{"formula": "amorphous C55H33Si12 at 2.372 g/cm³", "xc": "r²SCAN+rVV10", "remark": "a learned potential made the glass", "E-modulus [GPa]": 204.503, "average CN": 3.653, "mean nearest-neighbour bond distance [angstrom]": 1.672, "formation energy [eV per atom]": 0.274, "hydrostatic pressure P [GPa]": 12.502}